Simulation summary

* Hf3ZrSe8 (space group No. 166): r2SCAN+rVV10 mh (∥ ab) 0.26 mₑ, hole effective mass along [001] 2.4 mₑ
* Ca2Cu2ZrS5 (space group No. 12): r²SCAN hole effective mass along the b axis 0.47 mₑ, effective hole mass along a direction tilted 2° from the c axis 1.3 mₑ, hole effective mass at 2 degrees from the direction perpendicular to the bc plane 2.8 mₑ
* Y3SeBr4Cl3 (space group No. 156): r2SCAN+rVV10 mh (∥ ab) 19 mₑ, hole effective mass along [001] 2.5 mₑ
* La2ZnPtO6 (space group P21/c): r²SCAN hole effective mass along the b axis 2.0 mₑ, mh* (15° from a) 2.1 mₑ, hole mass 15° off the ab-plane normal 2.6 mₑ
* KTlB2Br8 (space group R-3): r2SCAN+rVV10 mh (∥ ab) 7.2 mₑ, hole effective mass along [001] 3.6 mₑ
* Li2NiCo(PO4)2 (space group P21/m): r2SCAN+U hole effective mass along the b axis 2.6 mₑ, hole effective mass along a 4.5 mₑ
* C15H16BrNO4 (space group No. 4): r2SCAN+rVV10 hole effective mass along the b axis 6.3 mₑ, hole effective mass along a 15 mₑ
* ScPaSe4 (space group No. 12): r2SCAN+rVV10 hole mass 10° off the ab-plane normal 0.42 mₑ, hole effective mass along the b axis 0.75 mₑ, mh* (10° from a) 3.5 mₑ